{"compound": "BaNi2Ga5", "space_group": "Immm", "method": "DFT-r2SCAN", "cell volume [Å³]": 290.6, "number of formula units Z": 2}
{"compound": "NaMgVO4", "space_group": "No. 63", "method": "MS1", "cell volume (Z = 4) [Å³]": 336.5}